Formula; Symmetry; System; Functional; Result; measured
GdZn3N16H32SeCl7; Pm; -; a learned potential, harmonic, on a structure that the potential relaxed and DFT didn't; "upper-to-lower edge frequency ratio of the lowest phonon band gap (machine-learning potential, 1 if no gap) 1.02; zero-point energy from a machine-learned potential 216.9 meV per atom; vibrational entropy at 298 K from a machine-learning potential 840 J/(mol K)"; -
Ba2HfReN5; No. 139; -; PET-MAD, harmonic, on a structure that the potential relaxed and DFT didn't; "upper-to-lower edge frequency ratio of the lowest phonon band gap (machine-learning potential, 1 if no gap) 1.1; zero-point energy from a machine-learned potential 59.9 meV per atom; vibrational entropy at 298 K from a machine-learning potential 225.0 J/(mol K)"; -
MgSc2S4; C2/m; -; a learned potential, harmonic, on a structure that the potential relaxed and DFT didn't; "upper-to-lower edge frequency ratio of the lowest phonon band gap (machine-learning potential, 1 if no gap) 1; zero-point energy from a machine-learned potential 44.0 meV per atom; vibrational entropy at 298 K from a machine-learning potential 173.6 J/(mol K)"; -
Ti6Ge; P-6m2; -; PET-OMat, harmonic, on a structure that the potential relaxed and DFT didn't; "upper-to-lower edge frequency ratio of the lowest phonon band gap (machine-learning potential, 1 if no gap) 1; zero-point energy from a machine-learned potential 34.5 meV per atom; vibrational entropy at 298 K from a machine-learning potential 210.0 J/(mol K)"; -
CuAlSn2O6; No. 12; -; PET-MAD, harmonic, on a structure that the potential relaxed and DFT didn't; "upper-to-lower edge frequency ratio of the lowest phonon band gap (machine-learning potential, 1 if no gap) 1; zero-point energy from a machine-learned potential 72.5 meV per atom; vibrational entropy at 298 K from a machine-learning potential 177 J/(mol K)"; -
Sr2Y2O5; No. 55; -; PET-MAD, harmonic, on a structure that the potential relaxed and DFT didn't; "upper-to-lower edge frequency ratio of the lowest phonon band gap (machine-learning potential, 1 if no gap) 1; zero-point energy from a machine-learned potential 50.6 meV per atom; vibrational entropy at 298 K from a machine-learning potential 212.4 J/(mol K)"; -
pyrochlore yttrium pyrogermanate (Y2Ge2O7); No. 227; -; a learned potential, harmonic, on a structure that the potential relaxed and DFT didn't; "upper-to-lower edge frequency ratio of the lowest phonon band gap (machine-learning potential, 1 if no gap) 1; zero-point energy from a machine-learned potential 74.6 meV per atom; vibrational entropy at 298 K from a machine-learning potential 176 J/(mol K)"; -
Zn3ZrS5; No. 31; -; PET-MAD, harmonic, on a structure that the potential relaxed and DFT didn't; "upper-to-lower edge frequency ratio of the lowest phonon band gap (machine-learning potential, 1 if no gap) 1; zero-point energy from a machine-learned potential 39.3 meV per atom; vibrational entropy at 298 K from a machine-learning potential 262.8 J/(mol K)"; -
BaCa2O3; Pmma; -; PET-MAD, harmonic, on a structure that the potential relaxed and DFT didn't; "upper-to-lower edge frequency ratio of the lowest phonon band gap (machine-learning potential, 1 if no gap) 1; zero-point energy from a machine-learned potential 46.1 meV per atom; vibrational entropy at 298 K from a machine-learning potential 152.4 J/(mol K)"; -
Y3Si6N11; P4bm; -; a learned potential, harmonic, on a structure that the potential relaxed and DFT didn't; "upper-to-lower edge frequency ratio of the lowest phonon band gap (machine-learning potential, 1 if no gap) 1.05; zero-point energy from a machine-learned potential 99.0 meV per atom; vibrational entropy at 298 K from a machine-learning potential 264 J/(mol K)"; -
Sc2MgTiB4N2; No. 166; -; a learned potential, harmonic, on a structure that the potential relaxed and DFT didn't; "upper-to-lower edge frequency ratio of the lowest phonon band gap (machine-learning potential, 1 if no gap) 1; zero-point energy from a machine-learned potential 87.5 meV per atom; vibrational entropy at 298 K from a machine-learning potential 118 J/(mol K)"; -
AgGa4P3Se2; No. 15; -; PET-MAD, harmonic, on a structure that the potential relaxed and DFT didn't; "upper-to-lower edge frequency ratio of the lowest phonon band gap (machine-learning potential, 1 if no gap) 1.29; zero-point energy from a machine-learned potential 36.5 meV per atom; vibrational entropy at 298 K from a machine-learning potential 333 J/(mol K)"; -
La2YTa3O12; No. 15; -; a learned potential, harmonic, on a structure that the potential relaxed and DFT didn't; "upper-to-lower edge frequency ratio of the lowest phonon band gap (machine-learning potential, 1 if no gap) 1; zero-point energy from a machine-learned potential 66.6 meV per atom; vibrational entropy at 298 K from a machine-learning potential 362 J/(mol K)"; -
Nb3Rh2As2; P21/m; -; PET-MAD, harmonic, on a structure that the potential relaxed and DFT didn't; "upper-to-lower edge frequency ratio of the lowest phonon band gap (machine-learning potential, 1 if no gap) 1.04; zero-point energy from a machine-learned potential 32.2 meV per atom; vibrational entropy at 298 K from a machine-learning potential 226.1 J/(mol K)"; -
MoSbO5; Pc; -; PET-MAD, harmonic, on a structure that the potential relaxed and DFT didn't; "upper-to-lower edge frequency ratio of the lowest phonon band gap (machine-learning potential, 1 if no gap) 1; zero-point energy from a machine-learned potential 70.1 meV per atom; vibrational entropy at 298 K from a machine-learning potential 135.1 J/(mol K)"; -
BeZr6I12; R-3; element: Be; a learned potential, harmonic, on a structure that the potential relaxed and DFT didn't; "upper-to-lower edge frequency ratio of the lowest phonon band gap (machine-learning potential, 1 if no gap) 1.06; zero-point energy from a machine-learned potential 26.5 meV per atom; vibrational entropy at 298 K from a machine-learning potential 787 J/(mol K); MLIP-predicted mean beryllium phonon frequency 603 cm⁻¹; 1D u_rms (Be, 298 K, ML potential) 0.098 angstrom"; -
Cu2HgBeO5; P2; -; PET-OMat, harmonic, on a structure that the potential relaxed and DFT didn't; "upper-to-lower edge frequency ratio of the lowest phonon band gap (machine-learning potential, 1 if no gap) 1; zero-point energy from a machine-learned potential 68.5 meV per atom; vibrational entropy at 298 K from a machine-learning potential 179.1 J/(mol K)"; -
MgTe (magnesium telluride); No. 181; -; a learned potential, harmonic, on a structure that the potential relaxed and DFT didn't; "upper-to-lower edge frequency ratio of the lowest phonon band gap (machine-learning potential, 1 if no gap) 1.11; zero-point energy from a machine-learned potential 28.2 meV per atom; vibrational entropy at 298 K from a machine-learning potential 77.4 J/(mol K)"; MgTe (hexagonal, P63mc): standard entropy = 74.5 J/(mol K) (298 K)
MgTi4N5; No. 71; -; a learned potential, harmonic, on a structure that the potential relaxed and DFT didn't; "upper-to-lower edge frequency ratio of the lowest phonon band gap (machine-learning potential, 1 if no gap) 1.09; zero-point energy from a machine-learned potential 77.0 meV per atom; vibrational entropy at 298 K from a machine-learning potential 140 J/(mol K)"; -
Cu3Ga2P4; Amm2; -; PET-MAD, harmonic, on a structure that the potential relaxed and DFT didn't; "upper-to-lower edge frequency ratio of the lowest phonon band gap (machine-learning potential, 1 if no gap) 1; zero-point energy from a machine-learned potential 39.6 meV per atom; vibrational entropy at 298 K from a machine-learning potential 266.4 J/(mol K)"; -
CrHf3N5; No. 63; -; a learned potential, harmonic, on a structure that the potential relaxed and DFT didn't; "upper-to-lower edge frequency ratio of the lowest phonon band gap (machine-learning potential, 1 if no gap) 1.1; zero-point energy from a machine-learned potential 70.8 meV per atom; vibrational entropy at 298 K from a machine-learning potential 166.5 J/(mol K)"; -
BaPbCr2O5; No. 62; -; PET-OMat, harmonic, on a structure that the potential relaxed and DFT didn't; "upper-to-lower edge frequency ratio of the lowest phonon band gap (machine-learning potential, 1 if no gap) 1.04; zero-point energy from a machine-learned potential 52.6 meV per atom; vibrational entropy at 298 K from a machine-learning potential 222.3 J/(mol K)"; -
YPSe3; P21/c; -; PET-MAD, harmonic, on a structure that the potential relaxed and DFT didn't; "upper-to-lower edge frequency ratio of the lowest phonon band gap (machine-learning potential, 1 if no gap) 1.58; zero-point energy from a machine-learned potential 30.8 meV per atom; vibrational entropy at 298 K from a machine-learning potential 179.5 J/(mol K)"; -
Eu3Dy2Si3; No. 127; -; PET-OMat, harmonic, on a structure that the potential relaxed and DFT didn't; "upper-to-lower edge frequency ratio of the lowest phonon band gap (machine-learning potential, 1 if no gap) 1.52; zero-point energy from a machine-learned potential 24.4 meV per atom; vibrational entropy at 298 K from a machine-learning potential 332.8 J/(mol K)"; -